[DFT-PBEsol] Y3Cu4Si3Ge [Imm2]: cell volume (22 atoms) = 362.6 Å³, volume per atom = 16.48 Å³
[GFN1-xTB (tight binding)] B2NP [Cmm2]: cell volume = 101.9 Å³, number of atoms in the cell = 8, volume per atom = 12.74 Å³
[DFT-r2SCAN] CsMnVO4 [F-43m]: cell volume = 604.8 Å³, number of formula units Z = 4
[PET-OMat-S (machine-learned potential)] Ga2AlAs3 [Cc]: cell volume = 569.3 Å³, number of formula units Z = 4